Computed values

compound & symmetry & method & mismatch between the filled Ni d states and copper's [eV] \\
\hline
Pa2NiSbP & P63/mmc & r²SCAN & 0.08 \\
monoclinic NiAsP & P2/m & r²SCAN & 0.23 \\